According to r2SCAN meta-GGA, Ca$_{2}$Pd$_{4}$AuSn$_{3}$ (space group P$\bar{4}$m2, no. 115) has a mean Bader charge (Ca) of 1.45 e, a mean Bader charge (Pd) of -0.74 e, a mean Bader charge (Au) of -0.67 e and a mean Bader charge (Sn) of 0.24 e.